First-principles data

crystal & space group & system & theory & remark & result \\
\hline
La3Rh2In3 & C2/m & (010) surface, 4.8 Å film & hybrid DFT (HSE06) & - & near-Fermi-level density of states (DOS, window half-width ≈ 0.2 eV) 0.723 states/eV per atom \\
monoclinic rubidium cobalticyanide (Rb$_3$Co(CN)$_6$) & P2$_1$/c & - & DFT (r2SCAN) & - & C$_{44}$ 6.2 GPa; C$_{55}$ 9.3 GPa; C$_{66}$ 3.3 GPa; C$_{15}$ -3.1 GPa; C$_{25}$ 1.6 GPa; C$_{35}$ 0.0 GPa \\
monoclinic germanium monoarsenide & - & at 600 K & r2SCAN+rVV10 & - & lattice contribution to the thermal conductivity parallel to a 2.4 W/m·K; lattice thermal conductivity κ$_l$ in the b direction 14 W/m·K; lattice thermal conductivity κ$_l$ in the c direction 3.2 W/m·K \\
orthorhombic CuGeIrS$_4$ & Imma & electrons & HSE06 with spin–orbit coupling & - & (PF/τ)_max (300 K, abs(S) ≥ 100 μV/K) 2.9 ×10¹⁰ W/(m K² s); (PF/τ)_max (600 K, abs(S) ≥ 100 μV/K) 10 ×10¹⁰ W/(m K² s); (PF/τ)_max (900 K, abs(S) ≥ 100 μV/K) 22 ×10¹⁰ W/(m K² s) \\
tetragonal BaBi$_2$Al$_4$O$_{12}$ & I4/m & - & DFT (r2SCAN) & - & average Ba Bader charge 1.69 e; average Bi Bader charge 2.63 e; average Al Bader charge 2.59 e; average O Bader charge -1.44 e \\
amorphous Sb53Te26Se21 & - & - & DFT (r2SCAN) & a learned potential made the glass & static dielectric constant 45.106 \\
Cs2KAsBr6 & Fm-3m & - & r2SCAN+rVV10 & - & volume per atom 36.7 Å³/atom \\
Na6SeS5 & P321 & - & r2SCAN+rVV10 & - & volume per atom 21.9 Å³/atom \\
tetragonal HfPd & P4/nmm & - & MACE-MPA-0 (machine-learned potential) & without LO-TO splitting & highest-frequency Γ mode without LO–TO splitting 149 1/cm \\
V3AsSe3 & P63/m & - & DFT (r2SCAN) & - & volume per atom 20.5 Å³/atom \\
monoclinic Li$_2$CrCl$_4$ & C2/m & - & r2SCAN+U & - & slope of E$_g$ versus pressure -84.9 meV/GPa; computed band gap volume deformation potential 2.00 eV; computed direct band gap deformation potential ∂E$_g$,dir/∂ln V 1.67 eV; relative change in magnetic moment per unit volumetric strain, (dM/M)/(dV/V) 0.06; B 23.5 GPa \\
tetragonal MgRu$_5$Si$_4$ & P4/mmm & - & DFT (r2SCAN) & - & mean Bader basin volume V$_{Bader}$ of Mg 5.1 Å³; mean Bader basin volume V$_{Bader}$ of Ru 17.1 Å³; mean Bader basin volume V$_{Bader}$ of Si 9.5 Å³ \\
tetragonal YPdZnGe$_2$ & I$\bar{4}$m2 & Al dopant on a Ge site (Al$_{\mathrm{Ge}}$), 1 in 10 & BEEF-vdW & - & near-Fermi-level density of states (DOS, window half-width ≈ 0.4 eV) 0.251 states/eV per atom \\
tetragonal HfZrBi & I4mm & - & DFT (r2SCAN) & - & unsigned quadrupole coupling constant (QCC) of Zr 11.2 MHz; highest Zr NQR frequency 3.37 MHz; EFG V$_{zz}$ (Bi) 21.1 ×10²¹ V/m²; EFG asymmetry parameter η at the Bi site 0.00; unsigned quadrupole coupling constant (QCC) of Bi 215 MHz; highest Bi NQR frequency 35.8 MHz \\
cubic Hf$_4$C$_3$N & Pm$\bar{3}$m & - & DFT (r2SCAN) & - & electron–phonon coupling constant λ 0.34; relative contribution of the three lowest phonon branches to λ 17 %; superconducting critical temperature T$_c$ 0.14 K; anisotropic superconducting transition temperature 0.14 K; McMillan T$_c$ 0.18 K; Allen-Dynes superconducting critical temperature 0.18 K \\
La(SeO4)Cl & C2/m & - & DFT (r2SCAN) & - & electron DOS mass m$_{de}$ 2.8 m_0; effective conduction band density of states (300 K) 1.1e+20 cm⁻³; gap to the next-higher conduction band 0.45 eV; effective mass of a hole (m*$_h$) 2.0 m_0; m*$_{DOS}$,h 9.4 m_0; effective density of states in the valence band at 300 K 7.2e+20 cm⁻³ \\
tetragonal Ca$_2$LaN & P4/nmm & - & r2SCAN+rVV10 & - & magnetisation μ$_{0M}$ 0.053 T; degree of spin polarisation at the Fermi energy -12 % \\
monoclinic ordered Cs$_{0.5}$K$_{0.5}$ClO$_4$ & P2$_1$/m & - & hybrid DFT (HSE06) & - & computed E$_g$ 7.72 eV \\
orthorhombic Ti$_3$FeIr$_2$Ga$_2$Al & Amm2 & - & DFT (r2SCAN) & - & average Ti Bader charge 1.44 e; average Fe Bader charge -1.22 e; average Ir Bader charge -2.16 e; average Ga Bader charge -0.15 e; average Al Bader charge 1.52 e \\
trigonal SrH$_2$S$_2$ & P$\bar{3}$m1 & neutral vacant Sr site (Va$_{\mathrm{Sr}}$), 45-atom cell & r2SCAN+D3(BJ) & - & total magnetic moment per cell 2 μ_B \\
monoclinic Ba$_2$LaBiO$_6$ & C2/m & - & DFT (r2SCAN) & - & C$_{44}$ 43.8 GPa; C$_{55}$ 60.4 GPa; C$_{66}$ 28.8 GPa; C$_{15}$ 7.2 GPa; C$_{25}$ -14.5 GPa; C$_{35}$ -11.8 GPa \\
monoclinic GaPoBr & P2$_1$/c & Ni dopant on a Ga site (Ni$_{\mathrm{Ga}}$) & r2SCAN+rVV10 with HSE06 band edges & further charges may be stable & E$_{ZPL}$ (electron capture, initial charge 0) 1.48 eV; reorganization energy for electron capture by the q = 0 defect 0.42 eV; ⟨ħω⟩ (e⁻ capture, initial q = 0) 14 meV; lower-bound estimate of the Huang–Rhys parameter S for electron trapping in charge state 0 29.9; classical nonradiative multiphonon (NMP) barrier for electron capture in charge state 0 0.67 eV; PL peak position for radiative electron capture by the 0 charge state 1.06 eV \\
orthorhombic SrAu$_2$P$_4$ & Fddd & holes & HSE06 with spin–orbit coupling & - & maximum PF/τ at 300 K 15 ×10¹⁰ W/(m K² s); maximum PF/τ at 600 K 29 ×10¹⁰ W/(m K² s); maximum PF/τ at 900 K 41 ×10¹⁰ W/(m K² s) \\
triclinic ScWP$_2$ & P$\bar{1}$ & - & r2SCAN+rVV10 & - & volume per atom 16.7 Å³/atom \\